compound, space group, method, Re εr at 633 nm wavelength, "optical dielectric constant (imaginary part, 633 nm)"
Ti5Mn, P4/mmm, r²SCAN, 5.9, 20
BCrNi, C2/m, r²SCAN, -2.4, 31
AgCuRh2Sc4, R-3m, r²SCAN, -1.7, 9.4
Al3AuSr, I4mm, r²SCAN, -6.0, 21
Ru3ScSn2, P-3m1, r²SCAN, 12, 18
CaGa2Pt4, P4_2/mnm, r²SCAN, 3.5, 20
AgCaCu4, F-43m, r²SCAN, -7.5, 12
CuPd2Zn3, P-3m1, r²SCAN, -12, 3.4
ScHf5C6, C2/m, r²SCAN, -1.8, 13
Sr2Pt2In, C2/c, r²SCAN, -2.6, 16
AlCa4Sn3, I4/mcm, r²SCAN, 10, 18
Mo7V3, C2/m, r²SCAN, -1.1, 28
ordered LaAg2In0.5Al1.5, P-4m2, r²SCAN, -5.5, 14
B4Ir5La2, Fmmm, r²SCAN, 9.0, 24
Ga2HfRu3, P-3m1, r²SCAN, 8.3, 18
Si4Zn4Zr5, I4/m, r²SCAN, 5.9, 20
Ti2CuGe2, C2/m, r²SCAN, 3.4, 18
AsPtSr, I4_1md, r²SCAN, -0.20, 15
Ir2LaMg4, P4_2/mnm, r²SCAN, -5.4, 21
Sc3Sn4, Cmcm, r²SCAN, 3.0, 19
LaTe3Y2, P-3m1, r2SCAN+rVV10, -1.7, 3.3
CrIrNi2, I-4m2, r²SCAN, -7.6, 31
CaZr4Se8, R-3m, r2SCAN+rVV10, 10, 5.7
PdCuAu4, C2/m, r²SCAN, -10, 12